compound & space group & system & theory & remark & result \\
\hline
Pd₁₂Sn₃Bi & P4/mmm & - & r2SCAN & - & product of resistivity and electron mean free path along the least favourable axis 45.7 ×10⁻¹⁶ Ω m² \\
Hf₃C₂O & C2/m & - & r2SCAN & - & free-carrier plasma frequency 4.55 eV; rms electron group velocity at E_F 6.27 ×10⁵ m/s; figure of merit ρ_0λ 16.1 ×10⁻¹⁶ Ω m²; minimum plasma frequency 3.87 eV; largest principal plasma frequency 5.60 eV; figure of merit ρλ along the optimal transport axis 11.8 ×10⁻¹⁶ Ω m² \\
Rb₄ZnP₂ & R-3m & - & r2SCAN & - & volume 38.4 Å^3/atom \\
Au₄InSb & P2/c & - & r2SCAN & - & L* 88; a* value -1; color parameter b* 7; C* 7 \\
Hf₂TiGeC₄ & P3m1 & on the lattice of Hf2TiSiC4 & B3LYP & - & calculated E_g (direct) 2.442 eV \\
Pt₈Cu₃AgGa₄ & Immm & at 10 GPa & CHGNet 0.3.0 (machine-learned potential) & - & volume 14.0 Å^3/atom \\
LaCu₂Sn₂ & C2/m & - & r2SCAN & - & total DOS at the Fermi energy calculated with SOC 0.28 per eV per atom \\
La₄Cu₃Ge & Pmm2 & - & PET-MAD-S 1.6 (machine-learned potential) & - & lowest q = 0 optical phonon frequency ν_opt (minus sign if imaginary) 41.89 cm-1 \\
ZnCd2S2Se & Imm2 & - & LDA & - & volume 23.4 Å^3/atom \\
Y2WO6 & P212121 & Y vacancy, site 4a at 0.02 0.1 0.47 & r²SCAN with HSE06 band edges & - & emission bandwidth at 300 K for electron capture by a center of charge -2 0.72 eV \\
Ti₄CoC₂ & Cmcm & - & r2SCAN & - & formation energy from the elements -0.67 eV per atom \\
ordered Ba₀.₈Ca₀.₂Te & R-3m & - & GW (G0W0 from HSE06) & - & calculated E_g (direct) 3.183 eV \\
Tl₂PmSmSe₄ & P2/m & - & r²SCAN+rVV10 & - & hole effective mass perpendicular to the ab plane 0.18 mₑ; a-axis hole mass m_h,a 0.39 mₑ; b-axis hole mass m_h,b 0.39 mₑ \\
HfIrPtNi & Pmmm & - & PBEsol+DMFT & - & largest persistent d-electron local moment in the paramagnet 0.221 μ_B; maximum instantaneous local moment of a d shell 1.055 μ_B \\
CoPtRuO₆ & P-31c & at 600 K & r²SCAN+U & - & ω at 50% κ_ph accumulation (100 nm grains) 84 cm-1; ω at 90% κ_ph accumulation (100 nm grains) 206 cm-1 \\
Cu2CdSnS4 & Pmn21 & at 300 K & r2SCAN & - & 50% quantile of the κ_L-weighted phonon frequency distribution 34 cm-1; 90% quantile of the κ_L-weighted phonon frequency distribution 67 cm-1 \\
Sr₃N & P6₃/mcm & - & r²SCAN+rVV10 & - & formation energy from the elements -0.52 eV per atom \\
Hf₄GaC₂P & P-6m2 & - & r2SCAN & - & per-atom electron population of the occupied Hf(5d) states 2.9; per-atom electron population of the occupied Ga(4s) states 1.2; gallium 4s band centre (filled states only, Fermi level at zero) -5.93 eV; per-atom electron population of the occupied Ga(4p) states 2.2; gallium 4p band centre (filled states only, Fermi level at zero) -2.07 eV; per-atom electron population of the occupied C(2p) states 3.4 \\
Sc₂PdAu & Fm-3m & - & r2SCAN & - & free-carrier plasma frequency 6.17 eV; rms electron group velocity at E_F 6.36 ×10⁵ m/s; figure of merit ρ_0λ 8.59 ×10⁻¹⁶ Ω m² \\
Cs₂TcClF₅ & I4mm & - & r2SCAN & - & formation energy from the elements -2.67 eV per atom \\
hexagonal WSi₂ & P6₂22 & - & M06-HF & - & calculated E_g (direct) 5.852 eV \\
BN & F-43m & complex formed by S substituting for N and Be substituting for B & HSE06 & - & pairing energy (energy released on pairing) for (Be(B)–S(N))⁰ formed from Be(B)⁻ + S(N)⁺ 0.78 eV \\
CsPr(CO₃)₂ & P-1 & - & r2SCAN & - & formation energy from the elements -2.29 eV per atom \\
Zn₃MoO₅ & Cmc2₁ & - & r2SCAN & - & calculated density 6.04 g/cm3; energy above the lowest-energy combination of other phases 160 meV/atom; cohesive energy of the solid 4.34 eV per atom \\
Nb₂C & P-3m1 & - & r2SCAN & - & shortest Nb–C distance 2.20 Å \\
anatase TiO₂ & I4₁/amd & complex formed by Y substituting for Ti and Nb substituting for Ti & HSE06 & shallow levels aren't counted & q_min (most negative stable charge) 0 e \\
ErCuW₂O₈ & P2/c & - & r2SCAN & - & mean Bader effective charge Q_B of Er 2.29 e; mean Bader effective charge Q_B of Cu 0.96 e; mean Bader effective charge Q_B of W 3.05 e; mean Bader effective charge Q_B of O -1.17 e \\
ordered Ta₂.₅Nb₂.₅W & C2/m & - & r2SCAN & - & imaginary part of the interband dielectric function at 0.5 eV 122; imaginary part of the interband dielectric function at 0.75 eV 50; imaginary part of the interband dielectric function at 1 eV 20; imaginary part of the interband dielectric function at 1.25 eV 14; imaginary part of the interband dielectric function at 1.5 eV 13; imaginary part of the interband dielectric function at 2 eV 16 \\
KNbSe2 & P63/mmc & - & r2SCAN & - & conduction-band density-of-states effective mass 3.5 mₑ; conduction-band effective DOS at 300 K 1.7e+20 cm⁻³; ΔE to next CB 0.00 eV; effective mass (holes) 0.63 mₑ; m_dh* 0.63 mₑ; 300 K effective density of valence-band states N_V 1.3e+19 cm⁻³ \\
MgLuAlO₄ & Imma & - & MACE-MPA-0 (machine-learned potential) & - & lowest q = 0 optical phonon frequency ν_opt (minus sign if imaginary) 73.33 cm-1 \\
1T-TiSe₂ & - & - & r²SCAN+SOC & The undoped crystal's own electrons and holes change the coefficient by 10 μV/K or more up to 10²⁰ per cm³ at 300 K, up to 10²¹ at 600 K and up to 10²¹ at 900 K, and the second set's often at heavier doping and lower temperature too. Those values, of which some even have their sign reversed, hang on the overlap, and on giving electrons and holes the same relaxation time. r2SCAN can close a real gap. HSE06 gives these bands no gap & intrinsic carrier concentration n_i at T = 300 K 3.8e+20 cm⁻³; intrinsic carrier concentration n_i at T = 600 K 4.7e+20 cm⁻³; intrinsic carrier concentration n_i at T = 900 K 5.9e+20 cm⁻³ \\
FeBr₂ in bilayer form & - & - & r²SCAN+rVV10 & this method failed a lab check: normal stiffness & normal stiffness per unit area 44.9 GPa/nm \\